zinc-blende GaAs, N dopant on an As site neighboring Li at an interstitial site / HSE06 hybrid DFT (remark: the host may rearrange around N_As–Li_i(-1); shallow levels aren't counted) / lowest stable charge state -1 e
monoclinic Ga1 In1 O4 Zn1 (space group P2/m), Mg dopant on a Zn site neighboring a Zn vacancy, modeled as an ordered alloy / HSE06 hybrid DFT (remark: shallow levels aren't counted) / lowest stable charge state -2 e
4H-SiC (space group P63mc), C antisite on the Si site neighboring a Si vacancy / HSE06 hybrid DFT (remark: C_Si–v_Si can rearrange into a lower defect; shallow levels aren't counted) / lowest stable charge state -3 e
cubic diamond (C), Ge on a lattice site neighboring Sn on a lattice site / HSE06 hybrid DFT (remark: Ge_C–Sn_C(0) may not be converged; shallow levels aren't counted) / lowest stable charge state 0 e
β-Ga2O3 (space group C2/m), C on O's site next to S on O's site / HSE06 hybrid DFT (remark: shallow levels aren't counted) / lowest stable charge state 0 e
wurtzite GaN (space group P63mc), In dopant on a Ga site neighboring a Mg dopant on a Ga site / HSE06 hybrid DFT (remark: shallow levels aren't counted) / lowest stable charge state -1 e
anatase TiO2 (space group I41/amd), Mg dopant on a Ti site neighboring an O vacancy / HSE06 hybrid DFT (remark: shallow levels aren't counted) / lowest stable charge state 0 e